r²SCAN run on MgCdZn2O4 [R3m] finished: average volume per atom = 13 Å³/atom
HSE06 run on diamond cubic Si, Zn–vacancy pair (V_Si–Zn_Si) finished: E_bind for (Zn_Si-V_Si)^{0} formed from Zn_Si^{0} + V_Si^{0} (positive means attraction) = 2.37 eV, E_bind for (Zn_Si-V_Si)^{1-} formed from Zn_Si^{1-} + V_Si^{0} (positive means attraction) = 2.02 eV, E_bind for (Zn_Si-V_Si)^{2-} formed from Zn_Si^{2-} + V_Si^{0} (positive means attraction) = 1.69 eV
r2SCAN+rVV10 run on PdIn6Sb2 [P-62m] finished: Pd 4d partial density of states at the Fermi level per eV per Pd atom = 0.17, In 5s partial density of states at the Fermi level per eV per In atom = 0.15, In 5p partial density of states at the Fermi level per eV per In atom = 0.21, Sb 5s partial density of states at the Fermi level per eV per Sb atom = 0.062, Sb 5p partial density of states at the Fermi level per eV per Sb atom = 0.30
HSE06 run on Na2ZnBr4 [Pnma] finished: high-frequency dielectric constant = 2.82, refr. index = 1.68, optical anisotropy Δn = 0.034, sub-bandgap reflectance = 0.064, electronic polarizability = 18.1 Å³ per formula unit
PBEsol+SOC run on Ba2Mg2SiGe [Pmc2_1] (remark: doubtful: the gap is so narrow that the bands may be crossed or inverted) finished: computed lowest direct band-gap energy E_dir = 0.064 eV
MACE-MPA-0 (machine-learned potential) run on Zr3ScCd4 [I4mm], at the lattice parameters of Zr3ScAu4 finished: minimum optical phonon frequency ω_min at the Γ point (imaginary modes negative) = 26.72 cm^-1
SevenNet-l3i5 (machine-learned potential) run on CaS2 [Cmcm] finished: minimum optical phonon frequency ω_min at the Γ point (imaginary modes negative) = 38.15 cm^-1
LDA run on LuB12 [Fm-3m], at the lattice parameters of NpB12 finished: N(E) within ~0.4 eV of EF = 0.073 states/eV per atom